crystal; symmetry; case; method; result
FeIr2Rh; I-4m2, tetragonal; -; GGA-PBEsol; "density of states within about 0.2 eV of the Fermi level 1.071 states/eV per atom; mean Fermi velocity 3.593 10⁵ m/s; spin polarisation near the Fermi level 3.63 %; shear modulus (Hill average) 171.8 GPa; Young's modulus (Hill average) 429.1 GPa; elastic constant C11 429.4 GPa"
Sr2Ni4CuSb3; P-4m2, tetragonal; -; HSE06; density of states within about 0.2 eV of the Fermi level 0.379 states/eV per atom
Ir4NiSi2; R-3m, rhombohedral; (0001) plane strained biaxially by +4.5%, remaining dimensions unchanged; GGA-PBEsol; "density of states within about 0.2 eV of the Fermi level 0.666 states/eV per atom; energy relative to the unstrained cell 97.14 meV/atom; mean in-plane stress, positive in tension 22.71 GPa"
ErAu5; F-43m, cubic; -; MS1; "density of states within about 0.2 eV of the Fermi level 1.196 states/eV per atom; spin polarisation near the Fermi level -61.47 %; largest spin moment on one atom 2.710 μB"